First-principles data

monoclinic Ni6IrCu2 intermetallic (C2/m, No. 12) by r2SCAN meta-GGA => net moment per formula unit 3.94 μB
tetragonal YNi2P2 (yttrium nickel phosphide) (I4/mmm, No. 139) by r2SCAN meta-GGA => total spin moment 0.00 μB/formula unit
rhombohedral Sc4Ru3Ga intermetallic (R-3m, No. 166) by r2SCAN meta-GGA => total magnetic moment per formula unit 0.00 μB
MnFe2MgN (P4/mmm) by sX-LDA (remark: another spin order may be lower) => magnetic moment per formula unit 10.30 μB